Computed values

Q: What does DFT (r2SCAN) give for CaAuAl [P-62m] (on the lattice of CaCuAl)?
A: The electronic DOS in a window of about ±0.2 eV centered on the Fermi energy is 0.527 states/eV per atom.

Task: estimate the HSEsol result for MAX-phase Ta$_{2}$GaC.
Answer: electronic DOS in a window of about ±0.2 eV centered on the Fermi energy 0.293 states/eV per atom

Q: What does HSE12s give for Ti3Sn [Pm-3m] (+1.6% biaxial strain in the (001) plane, other dimensions held) (remark: doubtful: the average over energy may be far from the value at the Fermi level itself, and can even change the other way)?
A: The electronic DOS in a window of about ±0.2 eV centered on the Fermi energy is 0.906 states/eV per atom.

Q: What does LDA (VWN) give for Eu2Bi3 [Immm]?
A: The electronic DOS in a window of about ±0.2 eV centered on the Fermi energy is 1.682 states/eV per atom, the spin polarization around the Fermi energy is 77.58 % and the largest local magnetic moment (spin contribution) is 6.718 μB.

Task: estimate the DFT (r2SCAN) result for the (001) surface plane of V-Pt compound V$_{2}$Pt [I4/mmm, #139] (film thickness 11.8 Å).
Answer: electronic DOS in a window of about ±0.2 eV centered on the Fermi energy 1.373 states/eV per atom

Task: estimate the rSCAN result for the V-Pd-Pt compound VPd$_{2}$Pt [P4/mmm, #123] ((100) in-plane biaxial strain of -2.4%).
Answer: electronic DOS in a window of about ±0.2 eV centered on the Fermi energy 0.837 states/eV per atom, mean Fermi velocity ⟨v$_{F}$⟩ 2.951 10⁵ m/s, spin polarization around the Fermi energy 73.12 % and largest local magnetic moment (spin contribution) 1.587 μB

Q: What does DFT (r2SCAN) give for the (11-20) surface plane of Sc-Zn-Al compound Sc$_{4}$Zn$_{3}$Al [R-3m, #166] (film thickness 7.0 Å)?
A: The electronic DOS in a window of about ±0.2 eV centered on the Fermi energy is 0.840 states/eV per atom.

Task: estimate the hybrid DFT (HSE06) result for the (0001) surface plane of Zr-In compound Zr$_{3}$In [P6$_{3}$/mmc, #194] (film thickness 10.3 Å).
Answer: electronic DOS in a window of about ±0.2 eV centered on the Fermi energy 1.159 states/eV per atom

Q: What does DFT-LDA give for Mg$_{6}$In$_{2}$N (magnesium indium nitride) [Fm-3m, #225]?
A: The electronic DOS in a window of about ±0.2 eV centered on the Fermi energy is 0.439 states/eV per atom.

Task: estimate the PBEsol+D3(BJ) result for Bi$_{2}$SbGaTe$_{6}$ [R3m, #160].
Answer: electronic DOS in a window of about ±0.2 eV centered on the Fermi energy 0.142 states/eV per atom

Q: What does DFT (r2SCAN) give for the Ru-Cu-Al compound Ru$_{2}$CuAl$_{6}$ [C2/m, #12]?
A: The electronic DOS in a window of about ±0.2 eV centered on the Fermi energy is 0.188 states/eV per atom.

Q: What does AM05 give for the Zn-V-Ga compound ZnV$_{2}$Ga$_{4}$ [I4/mmm, #139]?
A: The electronic DOS in a window of about ±0.2 eV centered on the Fermi energy is 0.485 states/eV per atom.

Q: What does HISS give for the Pt-Pd compound PtPd$_{5}$ [P-6m2, #187] (constrained to the PtAg$_{5}$ lattice)?
A: The electronic DOS in a window of about ±0.2 eV centered on the Fermi energy is 1.663 states/eV per atom.

Task: estimate the BEEF-vdW result for ordered Ta$_{2}$W$_{2.5}$Mo$_{0.5}$ [P4/mmm, #123].
Answer: electronic DOS in a window of about ±0.2 eV centered on the Fermi energy 0.547 states/eV per atom

Task: estimate the hybrid DFT (HSE06) result for Au3AgIn3Sb2 [I-4m2] (-3% biaxial strain in the (110) plane, other dimensions held).
Answer: electronic DOS in a window of about ±0.2 eV centered on the Fermi energy 0.224 states/eV per atom, energy difference ΔE with respect to the unstrained lattice 22.89 meV/atom and average of the two in-plane principal stresses (tension taken as positive) -5.541 GPa

Q: What does DFT (r2SCAN) give for a slab cut parallel to the (100) plane of Ta-Cr compound Ta$_{4}$Cr (parent-cubic {210} orientation, thickness of about 7 Å, with replacement of the outermost tantalum by hafnium)?
A: The electronic DOS in a window of about ±0.2 eV centered on the Fermi energy is 1.232 states/eV per atom.

Q: What does r2SCAN+SOC give for rock salt YO?
A: The electronic DOS in a window of about ±0.2 eV centered on the Fermi energy is 0.394 states/eV per atom and the mean Fermi velocity ⟨v$_{F}$⟩ is 8.617 10⁵ m/s.

Q: What does HSE03+SOC give for Pt$_{4}$ZnGe$_{2}$ (platinum zinc germanide) [P4/mmm, #123]?
A: The electronic DOS in a window of about ±0.2 eV centered on the Fermi energy is 0.276 states/eV per atom.

Task: estimate the rMS-RPBEl result for In$_{3}$NPAs [P3m1, #156].
Answer: electronic DOS in a window of about ±0.2 eV centered on the Fermi energy 0.113 states/eV per atom

Q: What does AM05 give for NiGe (nickel germanide) [C2/m, #12] ((001) in-plane biaxial strain of +1.5%)?
A: The electronic DOS in a window of about ±0.2 eV centered on the Fermi energy is 0.407 states/eV per atom.

Task: estimate the DFT-LDA result for a (0001)-oriented C40 TiSi$_{2}$ surface (film thickness 8.7 Å).
Answer: electronic DOS in a window of about ±0.2 eV centered on the Fermi energy 0.482 states/eV per atom

Q: What does r2SCAN+D3(BJ) give for Ti₂SiSbTe₂ [P4̄m2, tetragonal] (in the Ti₂SiAsTe₂ lattice)?
A: The electronic DOS in a window of about ±0.2 eV centered on the Fermi energy is 0.405 states/eV per atom, the G$_{H}$ is 45.15 GPa, the polycrystalline Young's modulus (Hill) is 112.9 GPa, the elastic stiffness c11 is 217.2 GPa, the elastic stiffness c12 is 96.76 GPa and the elastic stiffness c13 is 36.66 GPa.

Task: estimate the LAK result for Sn$_{2}$MoSiO$_{6}$ [R3, #146].
Answer: electronic DOS in a window of about ±0.2 eV centered on the Fermi energy 0.368 states/eV per atom, spin polarization around the Fermi energy 100 % and largest local magnetic moment (spin contribution) 1.732 μB

Q: What does DFT (PBEsol) give for the (110) surface plane of Nb-Pd-Zn compound NbPd$_{3}$Zn$_{2}$ [P4/mmm, #123] (film thickness 8.0 Å)?
A: The electronic DOS in a window of about ±0.2 eV centered on the Fermi energy is 0.568 states/eV per atom.

Q: What does r2SCAN+SOC give for BaAuAlGe$_{2}$ (barium gold aluminum germanide) [I4mm, #107]?
A: The electronic DOS in a window of about ±0.2 eV centered on the Fermi energy is 0.334 states/eV per atom.

Q: What does DFT (r2SCAN) give for SrIr$_{2}$Ge$_{2}$ (strontium iridium germanide) [I4/mmm, #139]?
A: The electronic DOS in a window of about ±0.2 eV centered on the Fermi energy is 0.240 states/eV per atom, the direction-averaged ω$_{p}$ is 4.030 eV, the in-plane Drude plasma frequency is 3.435 eV, the Drude plasma energy ħω_p along the c axis is 5.012 eV, the direction-averaged ρλ is 22.26 10⁻¹⁶ Ω m² and the in-plane ρλ product is 27.61 10⁻¹⁶ Ω m².

Q: What does hybrid DFT (HSE06) give for the (100) surface plane of Hf$_{2}$CoGe$_{2}$ (hafnium cobalt germanide) [P4/mbm, #127] (film thickness 12.4 Å)?
A: The electronic DOS in a window of about ±0.2 eV centered on the Fermi energy is 0.237 states/eV per atom.

Q: What does BEEF-vdW give for In$_{2}$Te$_{3}$ (indium telluride) [P3m1, #156]?
A: The electronic DOS in a window of about ±0.2 eV centered on the Fermi energy is 0.448 states/eV per atom and the energy relative to the F-43m phase is 168.8 meV/atom.

Q: What does DFT (PBEsol) give for the Fe-Zn-Al compound FeZn$_{2}$Al$_{6}$ [P-62m, #189] (+1% biaxial (0001) strain at constant perpendicular cell length)?
A: The electronic DOS in a window of about ±0.2 eV centered on the Fermi energy is 0.429 states/eV per atom, the energy difference ΔE with respect to the unstrained lattice is 2.163 meV/atom and the average of the two in-plane principal stresses (tension taken as positive) is 2.468 GPa.

Q: What does hybrid DFT (HSE06) give for tetragonal Pt$_{2}$Si (ε_[001] = -1%, uniaxial)?
A: The electronic DOS in a window of about ±0.2 eV centered on the Fermi energy is 0.212 states/eV per atom, the mean Fermi velocity ⟨v$_{F}$⟩ is 12.04 10⁵ m/s, the energy difference ΔE with respect to the unstrained lattice is 1.090 meV/atom and the uniaxial stress σ (positive in tension) is -1.946 GPa.

Q: What does r2SCAN+rVV10 give for the Co-Ni-In compound Co$_{2}$NiIn$_{2}$ [R3m, #160]?
A: The electronic DOS in a window of about ±0.2 eV centered on the Fermi energy is 0.602 states/eV per atom, the spin polarization around the Fermi energy is -55.76 % and the largest local magnetic moment (spin contribution) is 1.850 μB.

Q: What does DFT (PBEsol) give for RbAgZnO$_{2}$ (rubidium silver zinc oxide) [I4mm, #107]?
A: The electronic DOS in a window of about ±0.2 eV centered on the Fermi energy is 0.087 states/eV per atom.